Calculated properties

With r²SCAN, we obtain for Ge2Si3 (Imm2) a conventional cell volume of 421.9 Å³ and a number of formula units Z of 4.
Calculations on Lu2Bi4O9 (C2/m) with r²SCAN yield a cell volume of 456.6 Å³ and a number of atoms in the cell of 30.
With HISS, we obtain for TaPd2Pt (P4/mmm) a cell volume of 60.90 Å³ and a number of atoms in the cell of 4.
With r2SCAN+U, we obtain for MnUO4 (Imma) a cell volume V (Z = 4) of 312.5 Å³.
With GGA-PBE, we obtain for HfSi2O6 (C222) a unit-cell volume (18 atoms) of 310.0 Å³.
Calculations on L12 Fe3Ga with PET-OMat-S (machine-learned potential) yield a volume of the unit cell (Z = 1) of 48.83 Å³.
With GGA-PBEsol, we obtain for ordered BeHg0.5Zn0.5TeSe (Cm) a unit cell volume of 757.4 Å³, a number of atoms in the cell of 32 and a volume per atom of 23.67 Å³.
Calculations on C12H12AuClF6N3P (P-1) with r2SCAN+rVV10 yield a cell volume (72 atoms) of 743.8 Å³.
With PET-OMat-S+D3(BJ) (machine-learned potential), we obtain for zinc blende silicon carbide a unit cell volume of 82.04 Å³ and a number of formula units Z of 4.
With GGA-PBE, we obtain for cadmium tin phosphide (R3m) a cell volume (hexagonal axes, 12 atoms) of 318.2 Å³.
With PET-OMAD-S (machine-learned potential), we obtain for KNbS3 (Amm2) a volume of the conventional unit cell (Z = 2) of 230.2 Å³ and a volume per atom of 23.02 Å³.
Calculations on Cd2SeS (Cm) with GGA-PBEsol yield a unit cell volume of 632.5 Å³ and a number of formula units Z of 6.